First-principles data

* Co2Y3Ge3 [Cmcm]: r2SCAN averaged Y self-IFC 116 N/m, averaged Co self-IFC 105 N/m, averaged Ge self-IFC 133 N/m
* Al9Sr2Ba [R-3m]: r2SCAN partial DOS of Ba 5d states at EF per eV and Ba atom 0.50, partial DOS of Sr 4d states at EF per eV and Sr atom 0.41, partial DOS of Al 3p states at EF per eV and Al atom 0.34
* film of NaCl(100) on CaTiO3(010): r²SCAN+rVV10 work of interfacial separation 1.06 J/m^2, minimum distance across the interface d_min 2.38 Å, interfacial dipole -0.232 eV
* AlNi9Fe2 [P4/mmm]: r2SCAN partial DOS of Fe 3d states at EF per eV and Fe atom 0.17, partial DOS of Ni 3d states at EF per eV and Ni atom 0.51, partial DOS of Al 3p states at EF per eV and Al atom 0.17
* CdCaSe2 [P6_3/mmc]: r2SCAN magnetic moment 0.00 μB/atom
* TiMn2S6 [C2/m]: r²SCAN+rVV10 E_hull 14 meV atom⁻¹, cohesive energy 4.39 eV per atom, density ρ 3.41 g/cc
* PuCaNaBr6 [P-31c]: r²SCAN+U nearest-neighbour Pu–Br distance 2.89 Å, nearest-neighbour Ca–Br distance 2.90 Å, nearest-neighbour Na–Br distance 3.04 Å
* InZnPd6 [P4/mmm]: r2SCAN worst-axis ρ0λ 9.15 ×10⁻¹⁶ Ω m²
* MnPd9Sn2 [P4/mmm]: r2SCAN rigidity modulus 50.3 GPa, Young's modulus E 137 GPa, Poisson ratio (ν) 0.36, density ρ 11.1 g/cc, bulk modulus of elasticity 164 GPa, universal elastic anisotropy index 1.2
* Zr2Si on SiGe(001): r²SCAN with HSE06 band edges ΦBn 0.50 eV, ΦBp 0.54 eV
* TaCuBaSe4 [P2_1/m]: r²SCAN+rVV10 nearest-neighbour Ta–Se distance 2.36 Å, nearest-neighbour Cu–Se distance 2.39 Å, nearest-neighbour Ba–Se distance 3.31 Å
* RhKCsF6 [P312]: r2SCAN electron DOS mass mde 8.5 m0, CB effective density of states at 300 K 6.2e+20 cm^-3, energy difference from the first conduction band to the next with the same spin 2.52 eV, energy separation to the opposite-spin conduction band minimum 2.33 eV, DOS effective mass m*_DOS (holes) 23 m0, valence-band effective DOS at 300 K 2.8e+21 cm^-3
* CoRuIrMgC [Pmmm], (3,3) superlattice: r2SCAN formation energy -0.02 eV per atom
* Ru3NbY2 [Cmmm]: r2SCAN formation energy -0.36 eV per atom
* Cu2LaSb2O4S2 [I4/mmm]: r²SCAN+rVV10 average partial charge on lanthanum by Bader partitioning 2.15 e, average partial charge on copper by Bader partitioning 0.56 e, average partial charge on antimony by Bader partitioning 1.91 e, average partial charge on oxygen by Bader partitioning -1.33 e, average partial charge on sulfur by Bader partitioning -0.88 e
* Ga2Pd4ScY [P-6m2]: r2SCAN elastic constant C11 185 GPa, elastic constant C12 112 GPa, elastic constant C13 88.3 GPa, elastic constant C33 171 GPa, elastic constant C44 32.4 GPa